DFT results

Formula	Symmetry	System	Method	Harmonic lattice specific heat at 298 K computed with the PBEsol functional [J/(mol K)]
MgPtAl2	Cmcm, #63	element: Pt	PBEsol, harmonic, at constant volume	90.8
LuIr2BeSi	I4mm, #107	element: Ir	PBEsol, harmonic, at constant volume	107.0
La3HfSb5	P63/mcm	-	PBEsol, harmonic, at constant volume	218.7
W5SiB2	I4/mcm	-	PBEsol, harmonic, at constant volume	167.2
Rb2LiLuF6	Fm-3m	-	PBEsol, harmonic, at constant volume	226
Tl3TaTe4	I-43m, #217	-	PBEsol, harmonic, at constant volume	196.0
BaCdTi2O6	R3	-	PBEsol, harmonic, at constant volume	201
Cs3GaTe3	P63/m, #176	-	PBEsol, harmonic, at constant volume	171.5
Ba3SrAl8	P4/mmm	-	PBEsol, harmonic, at constant volume	280
HoB2	P6/mmm, #191	-	PBEsol, harmonic, at constant volume	53.7
BaNbO2N	P4mm, #99	-	PBEsol, harmonic, at constant volume	100.5
Li4Hf16Pd17Sn17	I-4, #82	element: Sn	PBEsol, harmonic, at constant volume	1274
NaCl-type HoN	-	-	PBEsol, harmonic, at constant volume	42.0
YAgSe2	P-3m1	element: Ag	PBEsol, harmonic, at constant volume	96.8
TbCo2B2	I4/mmm	-	PBEsol, harmonic, at constant volume	97.0
HfFe4P2	P42/mnm, #136	-	PBEsol, harmonic, at constant volume	150.5
Nb2Sn	Pnma	element: Sn	PBEsol, harmonic, at constant volume	70.8
Tm2CuNiO6	R3, #146	-	PBEsol, harmonic, at constant volume	198
LiPtH3	Pm-3m	-	PBEsol, harmonic, at constant volume	79.0
CoSb2O6	P-31m, #162	-	PBEsol, harmonic, at constant volume	169.2
Ba2AlSbO6	Fm-3m, #225	-	PBEsol, harmonic, at constant volume	201